First-principles data

HSE gives ordered Sr$_{0.5}$Ca$_{0.5}$F$_2$ (P4/mmm) a volume of 15.0 Å³/atom.
PET-OMAD-S (machine-learned potential) predicts that the Sr-Ca-Au-Al compound SrCaAuAl (Amm2) has a lowest optical phonon at the zone centre (negative if imaginary) of 78.30 cm⁻¹.
r²SCAN predicts that the Sr-Rh-Cd compound SrRhCd$_2$ (Cmcm) has a unscreened plasma energy of free electrons of 3.97 eV, a least unscreened plasma energy over polarisations of 2.87 eV, a lowest plasmon of 7.97 eV, a plasmonic quality −ε1/ε2 at 633 nm of 0.58, a sunlight absorbed by an opaque piece of 37 % and a daylight through a 10 nm film of 33 %.
r2SCAN+rVV10 predicts that the (0001) surface of calcium bismuth telluride CaBi$_2$Te$_4$ (R$\bar{3}$m) has a surface semilocal electron affinity of 4.18 eV and a surface semilocal ionisation energy of 5.07 eV.
PET-OMAD-S (machine-learned potential) predicts that ordered Cd$_{0.5}$Zn$_{0.5}$Se (Pmc2$_1$) has a lowest optical phonon at the zone centre (negative if imaginary) of 35.41 cm⁻¹.
r²SCAN predicts that the Mn-Pd-Pt compound MnPd$_4$Pt$_4$ (I4/mmm) has a magnetisation of 0.56 T and a spin polarisation at Fermi level of 9 %.
r2SCAN shifted to the HSE06 gap predicts that the barium palladium fluoride BaPdF$_5$ (P$\bar{1}$) has a refractive index at long wavelengths of 1.87, an electronic permittivity of 3.51, a refractive index at 589 nm of 2.19, a birefringence at long wavelengths of 0.400, a birefringence at 589 nm of 1.081 and an onset of direct absorption at 1 per μm of 2.44 eV.
r²SCAN gives the La-Zn compound La$_4$Zn$_3$ (R$\bar{3}$m) a unscreened plasma energy of free electrons of 3.14 eV, a lowest plasmon of 11.67 eV, a plasmonic quality −ε1/ε2 at 633 nm of 0.22, a sunlight absorbed by an opaque piece of 38 %, a daylight through a 10 nm film of 24 % and a width of hyperbolic range of 0.00 eV.
r²SCAN gives the Sc-Be compound ScBe$_{13}$ (Fm$\bar{3}$c) a nearest neighbours (Be–Be) of 2.12 Å and a nearest neighbours (Sc–Be) of 2.94 Å.
r²SCAN gives LaTiSbO$_6$ (P312) (T = 600 K) a lattice thermal conductivity within one 100 nm grain (a) of 2.5 W/(m K), a lattice thermal conductivity within one 100 nm grain (b) of 2.5 W/(m K) and a lattice thermal conductivity within one 100 nm grain (c) of 2.0 W/(m K).
r²SCAN predicts that the Zr-Ir-Pt compound Zr$_6$IrPt (I4/mmm) (remark: metallic, and in good metals electrons carry most of the heat) has a bulk over shear modulus of 2.34, a longitudinal sound speed of 4.58 km/s, a transverse sound speed of 2.39 km/s, a mean sound speed of 2.67 km/s, a Debye temperature of 291 K and a minimum lattice thermal conductivity of 0.69 W/(m K).
r2SCAN+rVV10 predicts that C$_4$H$_{10}$Cl$_4$O$_2$W (Cc) has a hole mass (along a) of 25 m_e.
r²SCAN predicts that YAg2InO4 (P-3m1) has a mean phonon frequency (Ag) of 102 cm-1, a mean phonon frequency (Y) of 195 cm-1, a mean phonon frequency (In) of 162 cm-1 and a mean phonon frequency (O) of 421 cm-1.
r²SCAN predicts that the zirconium tin germanide Zr$_5$Sn$_3$Ge (P6$_3$/mcm) has a mean Bader charge (Zr) of 1.19 e, a mean Bader charge (Sn) of -1.53 e and a mean Bader charge (Ge) of -1.37 e.
r²SCAN predicts that ordered Ba$_{0.8}$Sr$_{0.2}$H$_2$ (R$\bar{3}$m) has a formation energy of -0.60 eV/atom.
r2SCAN+SOC gives Bi substituting for Sn (site 6 of 7) in Sn7Ge2Si5 (Imm2) (1 in 14) a density of states within about 0.4 eV of the Fermi level of 0.198 states/eV per atom.
r²SCAN predicts that calciotantite (CaTa$_4$O$_{11}$) (remark: signs depend on the cell's orientation) has a Pockels coefficient (r41) of -0.66 pm/V.
HSE gives PdV2S5 (C2/m) a sizes of the largest moments within atomic spheres (V) of 0.82 μB.
r²SCAN gives ordered CdS$_{0.5}$Te$_{0.5}$ (Pmn2$_1$) (at 0.5 GPa) (remark: without LO-TO splitting) a highest zone-center phonon of 271 cm-1.
r²SCAN predicts that the silver chromium oxide Ag$_3$CrO$_6$ (Cmc2$_1$) has a formation energy of -0.78 eV/atom.
r2SCAN+rVV10 and r2SCAN gives the strontium calcium phosphide Sr$_2$CaP$_2$ (Cmc2$_1$) a largest shear thickness coupling k2 of 1.7 %, a largest clamped film e31f of 0.20 C/m² and a largest harvesting figure of 0.3 GPa.
r²SCAN gives the scandium telluride Sc$_5$Te (Cm) an elastic constant (C44) of 24.8 GPa, an elastic constant (C55) of 29.4 GPa, an elastic constant (C66) of 34.5 GPa, an elastic constant (C15) of -4.5 GPa, an elastic constant (C25) of 3.7 GPa and an elastic constant (C35) of -3.2 GPa.
r2SCAN+rVV10 predicts that stannite-type Cu$_2$MnGeTe$_4$ has an electrons per atom (filled shells, Ge 4p) of 2.4, an electrons per atom (filled shells, Te 5s) of 1.8, a band centre from the valence band top (filled shells, Te 5s) of -11.74 eV, an electrons per atom (filled shells, Te 5p) of 4.6 and a band centre from the valence band top (filled shells, Te 5p) of -3.29 eV.
r²SCAN predicts that ordered Mg$_{0.4}$Hg$_{0.2}$Zn$_{0.4}$S (I$\bar{4}$m2) has a volume of 22.0 Å³/atom.
r²SCAN gives Zr$_5$Si$_3$P (P6$_3$/mcm) a mean Bader basin volume (Zr) of 14.9 Å³, a mean Bader basin volume (Si) of 23.8 Å³ and a mean Bader basin volume (P) of 18.9 Å³.
MACE-MPA-0 (machine-learned potential) gives a 2D form of ScGeBiTe$_4$ (biaxially strained in plane by +1.5%) an energy relative to the unstrained cell of 2.653 meV/atom and a mean in-plane stress, positive in tension of 1.223 N/m.
r2SCAN+SOC gives electrons in the conduction band of tilasite (CaMg(AsO$_4$)F) a highest power factor over relaxation time (300 K) of 2.9 ×10¹⁰ W/(m K² s), a highest power factor over relaxation time (600 K) of 7.9 ×10¹⁰ W/(m K² s) and a highest power factor over relaxation time (900 K) of 14 ×10¹⁰ W/(m K² s).
r²SCAN predicts that LiHF (C2/m) has a lowest optical phonon at the zone centre (negative if imaginary) of 178.9 cm⁻¹, a mean electronic relative permittivity of 1.873 and a long-wavelength refractive index (mean over directions) of 1.369.
r²SCAN predicts that the titanium aluminum germanide Ti$_6$AlGe (P$\bar{6}$m2) has a unscreened plasma energy of free electrons of 2.45 eV, a least unscreened plasma energy over polarisations of 2.14 eV, a lowest plasmon of 16.89 eV, a sunlight absorbed by an opaque piece of 42 %, a daylight through a 10 nm film of 19 % and a width of hyperbolic range of 0.00 eV.
r²SCAN predicts that LiCaSbS (P4/nmm) has a density of 3.76 g/cm³, an energy above competing phases of 175 meV/atom, a cohesive energy of 3.59 eV/atom and a states at Fermi level of 0.11 per eV per atom.
r²SCAN gives the Sr-La-Sn compound SrLaSn$_2$ (P4/mmm) a nearest neighbours (La–Sn) of 3.45 Å and a nearest neighbours (Sr–Sn) of 3.51 Å.
r2SCAN with HSE06 band edges gives a H interstitial defect (H$_\text{i}$) in arsenopyrite (iron arsenic sulfide) (Δμ at the growth limit of lowest defect ΔH$_f$) a formation energy with Fermi level at valence band top (charge +1) of 0.84 eV and a formation energy with Fermi level at valence band top (charge 0) of 1.95 eV.